Rb₃ReBr₂F₆ (space group C2/m, No. 12) / HSE06 / theoretical band gap: 1.5 eV
AuSc₆Se₅ (space group C2/m, No. 12) / r2SCAN / formation energy from the elements: -1.7 eV/atom
Yb(BH₄)₂ (space group Fddd, No. 70) / r²SCAN shifted to the HSE06 gap / direct absorption onset at α = 1 μm⁻¹: 2.82 eV / theoretical E_onset − E_g: 0.07 eV / direct absorption onset at α = 10 μm⁻¹: 3.49 eV / linear absorption coefficient (direct transitions, 589 nm): 0.00 per μm / photovoltaic efficiency limit of a 0.5 μm film from direct optical transitions: 6.6 %
LiSr₃In₂ (space group P3̄m1, No. 164) / r2SCAN / In 5s electron count per atom (filled states): 1.7 / indium 5s band centre (filled states only, Fermi level at zero): -5.05 eV / In 5p electron count per atom (filled states): 3.1 / indium 5p band centre (filled states only, Fermi level at zero): -0.98 eV
SrAgAuZn2 (space group Imm2) / r2SCAN / average volume per atom: 21 Å^3/atom
Pd₇ZnAs₂ (space group I4/mmm, No. 139) / r2SCAN / formation energy from the elements: -0.4 eV/atom
SrAl2 (space group Imma) / r2SCAN / reflectivity for light of wavelength 450 nm: 59 % / reflectivity for light of wavelength 550 nm: 62 % / reflectivity for light of wavelength 633 nm: 57 % / reflectivity for light of wavelength 650 nm: 56 %
Pb₃MnCl₈ (space group C222, No. 21) / r²SCAN+U+rVV10 / electric field gradient V_zz at Mn: -0.53 ×10²¹ V/m² / EFG asymmetry parameter η at the Mn site: 0.43 / size of the Mn NMR quadrupolar coupling C_Q: 4.27 MHz / Mn NQR frequency ν_NQR (highest line): 1.24 MHz
Na3PdRh3O8 (space group R-3m) / r2SCAN / energy spacing of the two uppermost valence bands: 0.16 eV
Mn3Si4 (space group I4/mmm) / r2SCAN / ρλ along the worst axis: 78.3 ×10⁻¹⁶ Ω m² / transport spin polarisation: -41 %
Na₂SnBr₆ (space group P3̄1m, No. 162) / r²SCAN+rVV10 / first-neighbor distance r(Sn–Br): 2.63 Å / first-neighbor distance r(Na–Br): 2.92 Å
Ta₈CoSi₃ (space group P422, No. 89) / OFR2 / near-Fermi-level density of states (DOS, window half-width ≈ 0.4 eV): 0.649 states/eV per atom